First-principles data

Calculations on Sr4GaBi4 in P42/nmc with r2SCAN+rVV10 yield a formation energy of -0.90 eV per atom.
With r2SCAN+rVV10, we obtain for Cs2KAg2Br7 in I4/mmm, No. 139 a calculated electronic band gap of 0.00 eV.
Calculations on Ba2HfOS3 in Immm, No. 71 with MN15-L yield a calculated direct gap Eg,dir of 2.172 eV.
Calculations on the Cr(Ga) defect in wurtzite gallium nitride in P63mc, No. 186 (defect formation energy minimized over growth conditions) with r2SCAN with HSE06 band edges yield a formation energy (charge +3, Fermi level at VBM) of -0.97 eV, a formation energy (charge +2, Fermi level at VBM) of -0.94 eV, a formation energy (charge +1, Fermi level at VBM) of -0.65 eV, a formation energy (charge 0, Fermi level at VBM) of 1.72 eV and a formation energy (charge -1, Fermi level at VBM) of 5.00 eV.
With r2SCAN meta-GGA, we obtain for ordered Rb2Se0.5Te0.5 in R-3m, No. 166 an εs of 5.7.
Calculations on LiNbO3-type NiPbO3 with r2SCAN meta-GGA (remark: doubtful: the cells may be in different spin or electronic states, so their differences needn't come from the stated change) yield a lowest optical phonon frequency at Γ (imaginary shown as negative) of 67.12 cm^-1.
Calculations on BaLaCl5 in C2/c with HSE06 hybrid DFT yield a volume per atom of 27.9 A^3/atom.
With r2SCAN+SOC, we obtain for ZrAgAl(110) surface in Cmcm, No. 63 (thickness t = 9.1 Å) a near-Fermi-level density of states (DOS, window half-width ≈ 0.2 eV) of 0.717 states/eV per atom.
With DFT (PBEsol), we obtain for SrN6(010) surface in Fddd, No. 70 (thickness t = 8.6 Å) a surface electron affinity (EA) of 2.16 eV.
With r2SCAN+rVV10, we obtain for Si(100) covered by Nb3Te4(10-10) (remark: this method failed a lab check: work of separation) a work of separation of 1.19 J m-2.
Calculations on MgAg2GeS4 in I-42m, No. 121 with TASK yield a direction-averaged hole mass mh (harmonic mean) of 0.689 mₑ.
With DFT-LDA, we obtain for TiRu3Al5 in Imm2 (at 5 GPa) a near-Fermi-level density of states (DOS, window half-width ≈ 0.2 eV) of 0.430 states/eV per atom.